Q: What does r2SCAN give for Ca2Pd4InAs3 in P-4m2?
A: The mean Ca Bader volume is 14.1 Å³, the mean Pd Bader volume is 20.9 Å³, the mean In Bader volume is 19.5 Å³ and the mean As Bader volume is 21.4 Å³.

Q: What does r2SCAN give for LiBa2ReN4 in P2_1/m?
A: The static dielectric constant is 13.5.

Q: What does r2SCAN+rVV10 give for CuAsTe3 in Cmc2_1?
A: The phonon band centre is 108 cm^-1, the Debye temperature from the first moment of the phonon density of states is 208 K, the largest gap in the phonon spectrum is 0 cm^-1, the ZPE is 20.2 meV atom⁻¹ and the heat capacity per unit mass at constant volume and 298 K is 0.233 J/(g K).

Task: estimate the r2SCAN result for Y2Rh3Ge5 in Ibam.
Answer: calculated band gap 0.00 eV